At the N12 level, Zn$_5$S$_2$Te$_3$ [#44] shows a volume of the conventional unit cell of 485.9 Å³, a number of formula units Z of 2 and a volume per atom of 24.29 Å³.
According to r2SCAN+D4, SBr2 [P-1] has a volume of the conventional unit cell of 386.4 Å³ and a number of formula units Z of 4.
At the r2SCAN+D3(BJ) level, Zr$_3$Pt$_4$As$_4$ [#121] shows a volume of the conventional unit cell (Z = 2) of 451.1 Å³.
At the r²SCAN level, Pa2SnO6 [I4/mmm] shows a volume of the conventional unit cell (Z = 2) of 246.4 Å³.